- Ni$_3$Mo$_2$Al [P4/mmm, no. 123]: r²SCAN cell volume per atom 12.5 Å3/atom